Fe3Co7 (Amm2) | EAM (force field) | unit-cell volume: 223.9 Å³ | number of atoms in the cell: 20 | volume per atom: 11.20 Å³
Al₂CuNi (Imm2) | PET-OMat-S (machine-learned potential) | unit-cell volume (8 atoms): 103.9 Å³ | volume per atom: 12.99 Å³
Al₂NiAu (P3m1) | PET-OMat-S (machine-learned potential) | unit-cell volume: 60.53 Å³ | number of formula units Z: 1 | volume per atom: 15.13 Å³
SnBrCl (Cmmm) | rev-vdW-DF2 | unit-cell volume: 421.2 Å³ | number of atoms in the cell: 12
KLuO₂ (R3̄m) | r2SCAN meta-GGA | unit-cell volume (hexagonal axes): 213.8 Å³ | number of atoms in the cell: 12 | volume per atom: 17.82 Å³
Cd₂Ba₅Li₄S₉ (R3m) | GGA-PBEsol | unit-cell volume (hexagonal axes): 1528 Å³ | number of formula units Z: 3 | volume per atom: 25.47 Å³
NbTaHfC₂ (Imm2) | r2SCAN meta-GGA | unit-cell volume (Z = 2): 137.8 Å³
CaSbTe2F (P4/nmm) | DFT-LDA | unit-cell volume: 257.1 Å³ | number of atoms in the cell: 10
NiHf₂Si₃ (Fmmm) | optPBE-vdW | unit-cell volume: 756.9 Å³ | number of atoms in the cell: 48
ZnGePSb (Cm) | MACE-MPA-0 (machine-learned potential) | unit-cell volume (Z = 2): 199.9 Å³
Mo₅Al₂ (R3̄m) | PET-OMat-S (machine-learned potential) | unit-cell volume (hexagonal axes, 21 atoms): 327.8 Å³
ZnHg₇Rb₁₆F₃₂ (Pmmm) | r²SCAN0 | unit-cell volume (56 atoms): 1107 Å³